r2SCAN gives monoclinic WMn3B4 (Pm) (remark: metallic, and in good metals electrons carry most of the heat) a ratio of bulk to shear moduli (K/G) of 1.36, a speed of sound (longitudinal) of 7.50 km s⁻¹, a shear sound velocity of 4.57 km s⁻¹, a mean acoustic wave velocity of 5.05 km s⁻¹, a Debye temperature T_D of 722 K and a κ_L,min of 2.1 W m⁻¹ K⁻¹.
r2SCAN predicts that orthorhombic WRh2Pt (Amm2) (remark: metallic, and in good metals electrons carry most of the heat) has a ratio of bulk to shear moduli (K/G) of 2.47, a speed of sound (longitudinal) of 5.31 km s⁻¹, a shear sound velocity of 2.72 km s⁻¹, a mean acoustic wave velocity of 3.05 km s⁻¹, a Debye temperature T_D of 373 K and a κ_L,min of 1.0 W m⁻¹ K⁻¹.
r2SCAN gives tetragonal La2Rh5C3 (P4/mbm) (remark: metallic, and in good metals electrons carry most of the heat) a ratio of bulk to shear moduli (K/G) of 2.79, a speed of sound (longitudinal) of 5.36 km s⁻¹, a shear sound velocity of 2.64 km s⁻¹, a mean acoustic wave velocity of 2.96 km s⁻¹, a Debye temperature T_D of 351 K and a κ_L,min of 0.94 W m⁻¹ K⁻¹.
r2SCAN gives trigonal LaCu3S3 (P-31m) a ratio of bulk to shear moduli (K/G) of 2.48, a speed of sound (longitudinal) of 4.82 km s⁻¹, a shear sound velocity of 2.47 km s⁻¹, a mean acoustic wave velocity of 2.76 km s⁻¹, a Debye temperature T_D of 310 K and a κ_L,min of 0.77 W m⁻¹ K⁻¹.
r2SCAN predicts that tetragonal HfZrNi2Cu2Al2 (P-4m2) (remark: metallic, and in good metals electrons carry most of the heat) has a ratio of bulk to shear moduli (K/G) of 2.78, a speed of sound (longitudinal) of 5.32 km s⁻¹, a shear sound velocity of 2.62 km s⁻¹, a mean acoustic wave velocity of 2.94 km s⁻¹, a Debye temperature T_D of 361 K and a κ_L,min of 1.0 W m⁻¹ K⁻¹.
r2SCAN gives Ca4Pt3Au (P4/mmm) (remark: metallic, and in good metals electrons carry most of the heat) a ratio of bulk to shear moduli (K/G) of 2.28, a speed of sound (longitudinal) of 3.55 km s⁻¹, a shear sound velocity of 1.87 km s⁻¹, a mean acoustic wave velocity of 2.09 km s⁻¹, a Debye temperature T_D of 223 K and a κ_L,min of 0.52 W m⁻¹ K⁻¹.
r2SCAN gives corundum-type Rh2O3 a ratio of bulk to shear moduli (K/G) of 2.24, a speed of sound (longitudinal) of 7.10 km s⁻¹, a shear sound velocity of 3.76 km s⁻¹, a mean acoustic wave velocity of 4.20 km s⁻¹, a Debye temperature T_D of 569 K and a κ_L,min of 1.7 W m⁻¹ K⁻¹.
r2SCAN predicts that monoclinic Pd4AgTe (P21/m) (remark: metallic, and in good metals electrons carry most of the heat) has a ratio of bulk to shear moduli (K/G) of 3.49, a speed of sound (longitudinal) of 3.71 km s⁻¹, a shear sound velocity of 1.69 km s⁻¹, a mean acoustic wave velocity of 1.90 km s⁻¹, a Debye temperature T_D of 220 K and a κ_L,min of 0.59 W m⁻¹ K⁻¹.
r2SCAN predicts that tetragonal SrPt2Zn2 (I4/mmm) has a ratio of bulk to shear moduli (K/G) of 2.59, a speed of sound (longitudinal) of 3.81 km s⁻¹, a shear sound velocity of 1.92 km s⁻¹, a mean acoustic wave velocity of 2.16 km s⁻¹, a Debye temperature T_D of 239 K and a κ_L,min of 0.59 W m⁻¹ K⁻¹.
r2SCAN predicts that WMoSi4 (C2/m) (remark: metallic, and in good metals electrons carry most of the heat) has a ratio of bulk to shear moduli (K/G) of 1.12, a speed of sound (longitudinal) of 7.82 km s⁻¹, a shear sound velocity of 4.99 km s⁻¹, a mean acoustic wave velocity of 5.49 km s⁻¹, a Debye temperature T_D of 688 K and a κ_L,min of 1.8 W m⁻¹ K⁻¹.
r²SCAN+rVV10 gives C9H5BrO2 (P21) a ratio of bulk to shear moduli (K/G) of 2.19, a speed of sound (longitudinal) of 3.35 km s⁻¹, a shear sound velocity of 1.79 km s⁻¹, a mean acoustic wave velocity of 1.99 km s⁻¹, a Debye temperature T_D of 269 K and a κ_L,min of 0.79 W m⁻¹ K⁻¹.
r2SCAN predicts that Sr4Al6O12Te (I-43m) has a ratio of bulk to shear moduli (K/G) of 2.26, a speed of sound (longitudinal) of 6.46 km s⁻¹, a shear sound velocity of 3.40 km s⁻¹, a mean acoustic wave velocity of 3.81 km s⁻¹, a Debye temperature T_D of 432 K and a κ_L,min of 1.1 W m⁻¹ K⁻¹.